Crystal, Symmetry, Case, Theory, Remark, Result
tetragonal Mn2PdZr3, P4/mmm, -, r²SCAN, -, m(Mn) 3.65 μ_B; m(Pd) -0.08 μ_B
monoclinic Cu2GdO4, C2/c, T/K = 300, r²SCAN, -, phonon frequency below which 50% of the heat is carried for a grain size of 100 nm 80 cm⁻¹; phonon frequency below which 90% of the heat is carried for a grain size of 100 nm 234 cm⁻¹
cubic SiC2N4(110) (distorted by relaxation)/1L-HfSe2 stack, -, -, r2SCAN+rVV10, this method missed its lab check, "optical permittivity ε_opt of the film material (bulk crystal, along the film normal) 2.49"
tetragonal TaW8, I4/mmm, -, r²SCAN, -, interband ε_2 at 0.5 eV 26; interband ε_2 at 0.75 eV 29; interband ε_2 at 1 eV 28; interband ε_2 at 1.25 eV 29; interband ε_2 at 1.5 eV 28; interband ε_2 at 2 eV 24
rhombohedral Ba3Sn2Te6, R-3c, H_i, "the study of a defect (r2SCAN, against HSE06's band edges)", -, ΔH_f of the defect at E_F = E_VBM + E_g/2 in its most favorable growth limit 1.27 eV
cubic Cu2In, Fd-3m, -, WC, -, "near-Fermi-level density of states (DOS, window half-width ≈ 0.2 eV) 0.233 states/eV per atom"
orthorhombic Nb2Pd3Se8, Pbam, "F_Se, Wyckoff site 4h, x = 0.07, y = 0.38, z = 0.5", r2SCAN with HSE06 band edges, -, FWHM at room temperature of the luminescence from hole capture by a centre of charge 0 0.19 eV
ScHf3Zn8, P3m1, "neutral Hf vacancy (next to 4 Hf and 12 Zn), 36-atom cell, from the pure elements", rev-vdW-DF2, doubtful: it includes the strain energy of another functional's geometry, formation energy E_f 1.92 eV
Y2Rh4Cu2B, I4/mmm, -, r²SCAN, -, interband ε_2 at 3 eV 19; interband ε_2 at 5 eV 9.9
BaBe2N2, I4/mcm, -, r²SCAN, -, total (electronic + ionic) dielectric constant 14.3
tetragonal Ir2MgSn, P4/mmm, -, r²SCAN, -, enthalpy of formation -0.28 eV per atom
tetragonal Al4Fe17Ga4V7, I4/mmm, -, r²SCAN, -, enthalpy of formation -0.18 eV per atom
orthorhombic Cu5Ni6Zn, Immm, -, r²SCAN, -, saturation magnetization 0.15 T; spin polarization of the density of states at the Fermi level -50 %
tetragonal AlMnRu2, P4/mmm, -, r²SCAN, -, mean Bader atomic volume of ruthenium 19.0 Å³; mean Bader atomic volume of manganese 9.9 Å³; mean Bader atomic volume of aluminum 5.0 Å³
tetragonal Al7AuLa2, P4mm, -, HSE06, -, min. optical phonon freq. at Γ (imag. as negative) 60.24 cm⁻¹
Cu4MnSe4, I-42m, "(001) surface, 11.1 Å film", optPBE-vdW, doubtful: it includes the strain energy of another functional's geometry, surface energy γ 0.61 J/m^2